{"compound": "In5Pd3Sr2", "space_group": "Cmc21", "method": "r²SCAN", "calculated VBM–CBM gap [eV]": 0.0}